Computed values

Q: What does HSEsol give for the (10-11) surface of Ti2Ta (P6/mmm) (4.5 Å film) (remark: doubtful: it includes the strain energy of another functional's geometry)?
A: The surface energy is 2.38 J/m2.

Task: estimate the DFT-r2SCAN result for Ni2HfSb (P63/mmc) (partner: sapphire(0001), face: (0 0 1)).
Answer: work of adhesion to sapphire(0001) by r2SCAN 2.32 J/m² and wetting ratio with sapphire(0001) by r2SCAN 0.58

Q: What does DFT-r2SCAN give for AgNa₄O₈Pd₃ (No. 12)?
A: The electron effective mass is 13.00 m_e.

Task: estimate the AM05 result for Co₅Ru₂ (No. 166).
Answer: magnetic moment 1.10 μB/atom

Task: estimate the r²SCAN + spin-orbit coupling result for holes in lead(II) zirconate (No. 74).
Answer: highest power factor over relaxation time (300 K) 9.8 ×10¹⁰ W/(m K² s), highest power factor over relaxation time (600 K) 28 ×10¹⁰ W/(m K² s) and highest power factor over relaxation time (900 K) 43 ×10¹⁰ W/(m K² s)

Task: estimate the HSE06+D3 result for As₂Cd₉Sb₄ (No. 12).
Answer: formation energy 0.03 eV/atom

Q: What does r²SCAN + spin-orbit coupling give for holes in O₄Sc₂Zn spinel?
A: The Seebeck coefficient at 300 K (doping 1e+18 per cm³) is 703 μV/K, the Seebeck coefficient at 300 K (doping 1e+19 per cm³) is 504 μV/K, the Seebeck coefficient at 300 K (doping 1e+20 per cm³) is 308 μV/K and the Seebeck coefficient at 300 K (doping 1e+21 per cm³) is 127 μV/K.

Task: estimate the DFT-r2SCAN result for AgAl₃Au₄Sr₂ (No. 115).
Answer: width of hyperbolic range 0.00 eV and mean interband ε2 from 800 to 2500 nm 41

In experiments on unstrained In2O3 (Ia-3), the electron mass is 0.3 m_e (density-of-states).
Q: What does DFT-PBEsol give for In2O3 (Cmc21) (+1.5% biaxial strain in the (001) plane)?
A: The electron effective mass is 0.27 m_e.

Q: What does DFT-r2SCAN give for AlFe₁₄Si (No. 123)?
A: The log moment slope with log volume is 0.70 and the hydrostatic bulk modulus is 168 GPa.

Q: What does r²SCAN+rVV10 with HSE06 band edges give for a missing Sc atom in In₃Sc₃Se₈Zr (No. 166) (at the chemical potential limit most favorable to the defect) (remark: further charges may be stable)?
A: The formation energy with Fermi level in mid gap is 0.71 eV.

Q: What does r²SCAN and r²SCAN+rVV10 give for BaBi₂CaMg (No. 36)?
A: The highest polar longitudinal frequency is 249 cm-1.

Q: What does DD-RSH-CAM give for a missing O atom in B₃Ca₅FO₉ (No. 8) (Wyckoff 4b, (x, y, z) = (0.43, 0.23, 0.24)) (remark: further charges may be stable)?
A: The transition level above valence band (+2/+1) is 4.71 eV, the transition level below conduction band (+2/+1) is 3.64 eV, the transition level above valence band (+1/0) is 5.11 eV and the transition level below conduction band (+1/0) is 3.25 eV.

Q: What does DFT-r2SCAN give for NaNp₂O₈Pa (No. 5)?
A: The sizes of spin moments (with spin-orbit coupling, Np) is 1.63 μB.

Task: estimate the DFT-r2SCAN result for FePd₂Pt₉ (No. 123).
Answer: elastic constant (C11) 319 GPa, elastic constant (C12) 216 GPa, elastic constant (C13) 209 GPa, elastic constant (C33) 325 GPa, elastic constant (C44) 92.7 GPa and elastic constant (C66) 111 GPa

Q: What does HSE06 + spin-orbit coupling give for electrons in K4GeO4 (P-1)?
A: The Seebeck coefficient at 900 K (doping 1e+18 per cm³) is -536 μV/K, the Seebeck coefficient at 900 K (doping 1e+19 per cm³) is -340 μV/K and the Seebeck coefficient at 900 K (doping 1e+20 per cm³) is -158 μV/K.

Task: estimate the rVV10 result for silicon(IV) chloride (No. 217) (at p = 0.5 GPa).
Answer: volume 29.8 Å³/atom

Task: estimate the DFT-r2SCAN result for titanite-type NaO₅PTi.
Answer: electron density of states mass 9.4 m_e, effective density of conduction states at 300 K 7.2e+20 per cm³, distance to the next conduction band 0.00 eV, hole mass 4.7 m_e, hole density of states mass 11 m_e and effective density of valence states at 300 K 9e+20 per cm³

Q: What does DFT-r2SCAN give for LaRhSi₂ (No. 63)?
A: The unscreened plasma energy of free electrons is 4.63 eV, the least unscreened plasma energy over polarisations is 2.71 eV, the lowest plasmon is 15.40 eV, the sunlight absorbed by an opaque piece is 45 %, the daylight through a 10 nm film is 31 % and the width of hyperbolic range is 0.00 eV.

Task: estimate the DFT-PBEsol result for AsCsK₂ (No. 225).
Answer: Poisson's ratio (Hill average) 0.264, longitudinal speed of sound in a polycrystal 2.815 km/s, transverse speed of sound in a polycrystal 1.595 km/s and elastic Debye temperature 162.1 K

Task: estimate the r²SCAN+rVV10 result for CeCl₆KNa (No. 163).
Answer: hole mass (in the ab plane) 32 m_e and hole mass (along c) 8.6 m_e

Q: What does r²SCAN+rVV10 give for PrHg (111)/BeO (0001)A (remark: this method failed a lab check: work of separation)?
A: The work of separation is 2.04 J/m².

Task: estimate the r²SCAN+rVV10 result for Aurivillius-phase SBTi (No. 36).
Answer: magnetic moment 0.00 μB/atom

Task: estimate the DFT-r2SCAN result for La₂O₅Se₂Zr₂ (No. 139).
Answer: static dielectric constant 17.7